formula	symmetry	method	result
CoGeMg	Imma, no. 74	DFT (r2SCAN)	magnetization M 0.31 μ_B/atom
BiFe₂InO₆	R3, no. 146	RPBE	maximum local spin moment 3.791 μ_B
AgIrMoRu	P3m1, no. 156	PET-MAD-S 1.6 (machine-learned potential)	B0 208 GPa
AsHMnSr	P4/nmm, no. 129	DFT (r2SCAN)	atomic volume 19.1 Å³/atom